Computed values

compound & symmetry & system & method & remark & result \\
\hline
ZnNiCrO$_{4}$ & No. 74 & - & r2SCAN+U & - & magnetisation 0.66 T; spin polarisation at Fermi level 100 % \\
Cs$_{3}$ZnSn$_{4}$ & No. 59 & - & DFT (r2SCAN) & - & states at the Fermi level 0.33 per eV per atom \\
(111) CsCl-type CaPd surface & - & a half-occupied layer of Pd termination above Ca & DFT (r2SCAN) & - & tensile surface stress averaged over directions 1.2 N/m \\
LaCoGe & P4/nmm & - & r2SCAN + SOC & - & orbital moments (spins along [1 −1 0.21], La) -0.005 μB; orbital moments (spins along [1 −1 0.21], Co) 0.069 μB; orbital moments (spins along [110], La) -0.006 μB; orbital moments (spins along [110], Co) 0.070 μB \\
NbFeIr$_{2}$ & No. 123 & - & DFT (PBEsol) & - & lattice constant a 3.830 Å; lattice constant c 3.771 Å; density 16.00 g/cm³; mean distance to the nearest neighbour 2.688 Å \\
Co$_{3}$GeSe$_{5}$ & No. 10 & - & DFT (r2SCAN) & - & mean Bader basin volume (Co) 11.0 Å³; mean Bader basin volume (Ge) 16.9 Å³; mean Bader basin volume (Se) 20.0 Å³ \\
C$_{12}$H$_{26}$Cl$_{2}$N$_{2}$O$_{2}$ & No. 2 & - & r2SCAN+rVV10 & - & elastic constant (C11) 22.7 GPa; elastic constant (C12) 15.4 GPa; elastic constant (C13) 8.8 GPa; elastic constant (C22) 31.5 GPa; elastic constant (C23) 14.3 GPa; elastic constant (C33) 24.9 GPa \\
AlB$_{4}$N$_{5}$ & No. 119 & ε$_{biax}$ = -1% in the (100) plane & PET-MAD-S 1.6+D3(BJ) (machine-learned potential) & - & energy relative to the unstrained cell 3.697 meV/atom; mean in-plane stress, positive in tension -9.025 GPa \\
La$_{3}$Co$_{2}$Sn$_{4}$ & No. 12 & - & DFT (r2SCAN) & - & plasma frequency 1.89 eV; rms Fermi velocity 2.66 ×10⁵ m/s; resistivity times mean free path 39.5 ×10⁻¹⁶ Ω m²; lowest plasma frequency 1.68 eV; highest plasma frequency 2.03 eV; resistivity times mean free path along best axis 33.6 ×10⁻¹⁶ Ω m² \\
Ru$_{2}$Al$_{3}$ & No. 139 & - & DFT (PBEsol) & - & formation energy -0.68 eV per atom \\
Sr$_{3}$Ta$_{4}$O$_{12}$ & No. 229 & - & DFT (r2SCAN) & - & least plasma energy over polarisations 3.80 eV; ratio of the second-greatest to the greatest of the three principal plasma energies 1; share of sunlight that a flat surface absorbs 46 %; transmittance of daylight through a film 10 nm thick 98 %; plasmonic quality −ε1/ε2 at 633 nm 0.00; reflectance at 633 nm 28 % \\
La$_{2}$YSi$_{2}$ & No. 127 & - & DFT (r2SCAN) & - & mean interband ε2 from 800 to 2500 nm 25 \\
potassium zirconate & No. 62 & holes & HSE06 + SOC & - & Seebeck coefficient at 300 K (doping 1e+18 per cm³) 671 μV/K; Seebeck coefficient at 300 K (doping 1e+19 per cm³) 473 μV/K; Seebeck coefficient at 300 K (doping 1e+20 per cm³) 276 μV/K; Seebeck coefficient at 300 K (doping 1e+21 per cm³) 95 μV/K \\
ordered GeSe$_{0.25}$S$_{0.75}$ & No. 2 & - & DFT (r2SCAN) & - & density 4.24 g/cm³; energy above competing phases 46 meV/atom; cohesive energy 3.60 eV/atom \\
NdMg2Cu9 & P63/mmc & - & DFT (r2SCAN) & - & electrons per atom (filled shells, Nd 5d) 2.7; band centre from the Fermi level (filled shells, Nd 5d) -2.81 eV; electrons per atom (filled shells, Cu 3d) 9.8; band centre from the Fermi level (filled shells, Cu 3d) -3.17 eV \\
Gd$_{2}$GeO$_{5}$ & No. 62 & - & DFT (r2SCAN) & - & electron density of states mass 0.42 m_e; effective density of conduction states at 300 K 6.9e+18 per cm³; distance to the next conduction band of its spin 0.46 eV; distance to the conduction bottom of the other spin 0.02 eV; hole mass 5.2 m_e; hole density of states mass 5.3 m_e \\
C$_{6}$H$_{12}$N$_{6}$O$_{10}$Zn & No. 2 & - & r2SCAN and r2SCAN+rVV10 & - & highest polar longitudinal frequency 3649 cm-1 \\
silver cobalt oxide & No. 194 & - & r2SCAN+U & - & strongest infrared line 593 cm-1; strongest infrared line's intensity 1187 km/mol; total infrared intensity 1479 km/mol; highest polar longitudinal frequency 711 cm-1 \\
NaTiVF$_{6}$ & No. 15 & - & r2SCAN+U & - & energy above hull 38 meV/atom; density 3.29 g/cm³ \\
MnRu$_{3}$Al$_{2}$ & No. 123 & in the MnCo$_{3}$Al$_{2}$ lattice & OFR2 & - & density of states within about 0.2 eV of the Fermi level 0.537 states/eV per atom; spin polarisation near the Fermi level 33.14 %; largest spin moment on one atom 2.153 μB \\
MnPtS$_{4}$ & No. 12 & temp. 600 K & r2SCAN+rVV10 & - & lattice thermal conductivity 17 W/(m K); isotopically pure lattice thermal conductivity 17 W/(m K); lattice thermal conductivity in 100 nm grains 11 W/(m K); lattice thermal diffusivity 7.9 mm²/s; isochoric heat capacity 2.13 MJ/(m³ K); heat capacity weighted anharmonic linewidth percent of frequency 0.88 \\
C13H10FNO & P21 & - & r2SCAN+rVV10 & - & electron effective mass 5.40 electron masses \\
Mg$_{0.5625}$Hg$_{0.4375}$Se/Cd$_{0.8125}$Mg$_{0.1875}$S$_{0.1875}$Se$_{0.8125}$ heterojunction, pseudomorphic on GaSb(001) & - & - & HSE06 + SOC & - & electron barrier from the first layer into the second 0.174 eV; hole barrier from the first layer into the second 0.101 eV; calculated first layer's gap 1.52 eV; calculated second layer's gap 1.80 eV \\
V2MoSiO6 & P1 & - & r2SCAN + SOC & - & spin magnetisation 0.23 T \\
Li$_{2}$ZnSi & No. 216 & - & DFT (PBEsol) & doubtful: two programs disagree under PBEsol & mean lattice thermal conductivity at 300 K 5.046 W/(m K); mean lattice thermal conductivity at 300 K with a single isotope of each element 5.155 W/(m K) \\
BaLu2O4 & Cmcm & - & hybrid DFT (HSE06) & - & lattice thermal conductivity in its best direction at 300 K by the Boltzmann equation in HSE06 9.25 W/(m K) \\
PdTeO$_{3}$ & No. 11 & - & r2SCAN+rVV10 & - & volume 15.1 Å³ per atom \\
AgCrTeF$_{2}$ & No. 10 & O$_{F}$, 1 out of 12 & DFT (PBEsol) & - & substitution energy 1.03 eV \\
CrSnS$_{3}$ & No. 148 & - & r2SCAN+rVV10 & - & nearest neighbours (Cr–S) 2.40 Å; nearest neighbours (Sn–S) 2.46 Å \\
ordered CdSe$_{0.75}$Te$_{0.25}$ & No. 8 & ε$_{biax}$ = +2.4% in the (100) plane & mBJ & - & hole mass (harmonic mean over directions) 0.428 m_e \\
Ca$_{3}$MgMnO$_{6}$ & No. 167 & - & r2SCAN+U & - & elastic constant (C11) 238 GPa; elastic constant (C12) 87.6 GPa; elastic constant (C13) 57.3 GPa; elastic constant (C33) 321 GPa; elastic constant (C44) 76.5 GPa; elastic constant (C14) 9.0 GPa \\
Cr(110) on LaAlO3(11−20) (rhombohedral perovskite structure) & - & - & r2SCAN+rVV10 & this method failed a lab check: a work of adhesion's change between two substrates & work of separation 1.89 J/m²; work of adhesion (at most twice the metal's surface energy) 1.89 J/m²; contact angle 113 degrees \\